{"formula": "Y8PSe3S4", "sg": "R-3m", "xc": "DFT (r2SCAN)", "E_hull [meV per atom]": 10, "cohesive energy (E_coh) [eV/atom]": 5.64, "density of states at the Fermi energy [per eV per atom]": 0.42, "unrenormalized Sommerfeld coefficient γ0 [mJ/(mol K²)]": 16.0, "mass per unit volume [g/cm^3]": 5.13}
{"formula": "ordered Ti2Sn0.5Ge0.5N", "sg": "P-6m2", "xc": "DFT (r2SCAN)", "E_hull [meV per atom]": 56, "cohesive energy (E_coh) [eV/atom]": 5.65, "density of states at the Fermi energy [per eV per atom]": 0.62, "unrenormalized Sommerfeld coefficient γ0 [mJ/(mol K²)]": 5.88, "mass per unit volume [g/cm^3]": 6.30, "ΔEf with SOC [eV/atom]": -1.223}
{"formula": "AgCu2SnF8", "sg": "C2/m", "xc": "DFT (r2SCAN)", "E_hull [meV per atom]": 91, "cohesive energy (E_coh) [eV/atom]": 3.70, "density of states at the Fermi energy [per eV per atom]": 0.51, "unrenormalized Sommerfeld coefficient γ0 [mJ/(mol K²)]": 14.3, "mass per unit volume [g/cm^3]": 4.97, "ΔEf with SOC [eV/atom]": -1.948}
{"formula": "Pd2PtAg", "sg": "R-3m", "xc": "DFT (r2SCAN)", "E_hull [meV per atom]": 31, "cohesive energy (E_coh) [eV/atom]": 4.22, "density of states at the Fermi energy [per eV per atom]": 0.99, "unrenormalized Sommerfeld coefficient γ0 [mJ/(mol K²)]": 9.36, "mass per unit volume [g/cm^3]": 13.83, "ΔEf with SOC [eV/atom]": -0.037}
{"formula": "IrTi3N", "sg": "Cmcm", "xc": "DFT (r2SCAN)", "E_hull [meV per atom]": 12, "cohesive energy (E_coh) [eV/atom]": 6.49, "density of states at the Fermi energy [per eV per atom]": 0.36, "unrenormalized Sommerfeld coefficient γ0 [mJ/(mol K²)]": 4.20, "mass per unit volume [g/cm^3]": 8.65, "ΔEf with SOC [eV/atom]": -1.299}
{"formula": "PdKRbAs", "sg": "Ama2", "xc": "r2SCAN+rVV10", "E_hull [meV per atom]": 5, "cohesive energy (E_coh) [eV/atom]": 2.77, "density of states at the Fermi energy [per eV per atom]": 0.31, "unrenormalized Sommerfeld coefficient γ0 [mJ/(mol K²)]": 2.92, "mass per unit volume [g/cm^3]": 4.44}
{"formula": "ZnKCs2F6", "sg": "Fm-3m", "xc": "DFT (r2SCAN)", "E_hull [meV per atom]": 0.0, "cohesive energy (E_coh) [eV/atom]": 3.55, "density of states at the Fermi energy [per eV per atom]": 0.82, "unrenormalized Sommerfeld coefficient γ0 [mJ/(mol K²)]": 19.3, "mass per unit volume [g/cm^3]": 4.41}
{"formula": "Zn2Mn", "sg": "P6/mmm", "xc": "DFT (r2SCAN)", "E_hull [meV per atom]": 0.0, "cohesive energy (E_coh) [eV/atom]": 2.17, "density of states at the Fermi energy [per eV per atom]": 0.30, "unrenormalized Sommerfeld coefficient γ0 [mJ/(mol K²)]": 2.13, "mass per unit volume [g/cm^3]": 7.17}
{"formula": "SnIr2Ba2", "sg": "C2/c", "xc": "DFT (r2SCAN)", "E_hull [meV per atom]": 98, "cohesive energy (E_coh) [eV/atom]": 4.77, "density of states at the Fermi energy [per eV per atom]": 0.21, "unrenormalized Sommerfeld coefficient γ0 [mJ/(mol K²)]": 2.45, "mass per unit volume [g/cm^3]": 9.55, "ΔEf with SOC [eV/atom]": -0.442}
{"formula": "Ga2Ba3Ge3", "sg": "Cmcm", "xc": "DFT (r2SCAN)", "E_hull [meV per atom]": 61, "cohesive energy (E_coh) [eV/atom]": 3.53, "density of states at the Fermi energy [per eV per atom]": 0.27, "unrenormalized Sommerfeld coefficient γ0 [mJ/(mol K²)]": 5.04, "mass per unit volume [g/cm^3]": 5.57}
{"formula": "Cr4AlMnS8", "sg": "F-43m", "xc": "DFT (r2SCAN)", "E_hull [meV per atom]": 18, "cohesive energy (E_coh) [eV/atom]": 4.26, "density of states at the Fermi energy [per eV per atom]": 0.35, "unrenormalized Sommerfeld coefficient γ0 [mJ/(mol K²)]": 11.5, "mass per unit volume [g/cm^3]": 3.58}
{"formula": "Al4AuPtSr2", "sg": "Amm2", "xc": "DFT (r2SCAN)", "E_hull [meV per atom]": 19, "cohesive energy (E_coh) [eV/atom]": 4.12, "density of states at the Fermi energy [per eV per atom]": 0.43, "unrenormalized Sommerfeld coefficient γ0 [mJ/(mol K²)]": 8.08, "mass per unit volume [g/cm^3]": 6.18, "ΔEf with SOC [eV/atom]": -0.743}